Calculated properties

According to r2SCAN, Ge<sub>2</sub>La<sub>2</sub>OSc<sub>2</sub> (space group I4/mmm) has a reflection dip wavelength λ<sub>dip</sub> of 400 nm and a reflectance R(λ<sub>dip</sub>) of 38 %.

At the r2SCAN level, Ga<sub>2</sub>Ta<sub>2</sub>Y (space group I4/mmm) shows a reflection dip wavelength λ<sub>dip</sub> of 590 nm and a reflectance R(λ<sub>dip</sub>) of 40 %.

According to r2SCAN, Ca<sub>2</sub>GePd (space group Amm2) has a reflection dip wavelength λ<sub>dip</sub> of 450 nm and a reflectance R(λ<sub>dip</sub>) of 41 %.

At the r2SCAN level, Al<sub>5</sub>Zn<sub>4</sub> (space group I4/mmm) shows a reflection dip wavelength λ<sub>dip</sub> of 660 nm and a reflectance R(λ<sub>dip</sub>) of 70 %.

At the r2SCAN level, ordered SrPtGa<sub>0.5</sub>Al<sub>0.5</sub> (space group Ibam) shows a reflection dip wavelength λ<sub>dip</sub> of 410 nm and a reflectance R(λ<sub>dip</sub>) of 38 %.

At the r2SCAN level, SSc<sub>2</sub> (space group P6<sub>3</sub>/mmc) shows a reflection dip wavelength λ<sub>dip</sub> of 440 nm and a reflectance R(λ<sub>dip</sub>) of 25 %.

At the r2SCAN level, AgMnSc<sub>2</sub> (space group P4/mmm) shows a reflection dip wavelength λ<sub>dip</sub> of 450 nm and a reflectance R(λ<sub>dip</sub>) of 36 %.

At the r2SCAN level, TiNb2Ir5 (space group Pbam) shows a reflection dip wavelength λ<sub>dip</sub> of 560 nm and a reflectance R(λ<sub>dip</sub>) of 57 %.

According to r2SCAN+rVV10, AsGe<sub>2</sub>La<sub>6</sub>Se<sub>3</sub> (space group C2/m) has a reflection dip wavelength λ<sub>dip</sub> of 600 nm and a reflectance R(λ<sub>dip</sub>) of 28 %.

At the r2SCAN level, LuNaO<sub>8</sub>Pd<sub>6</sub> (space group Pm-3) shows a reflection dip wavelength λ<sub>dip</sub> of 550 nm and a reflectance R(λ<sub>dip</sub>) of 30 %.

At the r2SCAN level, Mg4Pt2InAl (space group P-6m2) shows a reflection dip wavelength λ<sub>dip</sub> of 690 nm and a reflectance R(λ<sub>dip</sub>) of 52 %.

According to r2SCAN, Ca<sub>3</sub>GaGe<sub>3</sub> (space group Imm2) has a reflection dip wavelength λ<sub>dip</sub> of 660 nm and a reflectance R(λ<sub>dip</sub>) of 32 %.

At the r2SCAN level, Ag<sub>3</sub>In<sub>2</sub>Sr (space group P6<sub>3</sub>/mmc) shows a reflection dip wavelength λ<sub>dip</sub> of 480 nm and a reflectance R(λ<sub>dip</sub>) of 59 %.

At the r2SCAN level, Sc2IrAl8 (space group P4/mmm) shows a reflection dip wavelength λ<sub>dip</sub> of 700 nm and a reflectance R(λ<sub>dip</sub>) of 54 %.

At the r2SCAN level, Au<sub>5</sub>Y<sub>6</sub>Zn (space group Cmmm) shows a reflection dip wavelength λ<sub>dip</sub> of 390 nm and a reflectance R(λ<sub>dip</sub>) of 32 %.

According to r2SCAN, CP<sub>3</sub>Sc<sub>8</sub>Se<sub>3</sub> (space group R-3m) has a reflection dip wavelength λ<sub>dip</sub> of 690 nm and a reflectance R(λ<sub>dip</sub>) of 23 %.